Task: estimate the r2SCAN result for Nb₄B₂SnTe (P-6m2) (under uniaxial strain of +2.4% in the [11-20] direction, other dimensions fixed).
Answer: mean density of states in a window of roughly ±0.2 eV centred on EF 0.388 states/eV per atom, energy relative to the unstrained structure 6.849 meV per atom and uniaxial stress (tension positive) 5.361 GPa

Task: estimate the r²SCAN+SOC result for La2Ru2GeSi (P4mm) (at 6 GPa).
Answer: mean density of states in a window of roughly ±0.2 eV centred on EF 0.730 states/eV per atom

Task: estimate the MS0 result for the (101) surface of PdNi₂Al₃ (P4/mmm) (11.1 Å slab).
Answer: mean density of states in a window of roughly ±0.2 eV centred on EF 0.460 states/eV per atom

Task: estimate the r2SCAN result for the (110) surface of Sc₅Ru₄Rh (P4/mmm) (6.7 Å slab).
Answer: mean density of states in a window of roughly ±0.2 eV centred on EF 0.940 states/eV per atom

Q: What does HSE12s give for ScGe₂GaSe₅ (P3m1)?
A: The mean density of states in a window of roughly ±0.2 eV centred on EF is 0.290 states/eV per atom.

Q: What does mBEEF give for PtPdNi₄ (F-43m) (remark: doubtful: the cell isn't fully relaxed)?
A: The mean density of states in a window of roughly ±0.2 eV centred on EF is 0.945 states/eV per atom, the spin polarisation near the Fermi level is -71.12 % and the maximum local spin moment is 0.755 μ_B.

Q: What does r²SCAN+rVV10 give for the (101) surface of Ni₅Ga₄Al (P4/mmm) (8.5 Å slab)?
A: The mean density of states in a window of roughly ±0.2 eV centred on EF is 0.581 states/eV per atom.

Task: estimate the revTPSS result for Pd₂PtGa₂ (C2).
Answer: mean density of states in a window of roughly ±0.2 eV centred on EF 0.198 states/eV per atom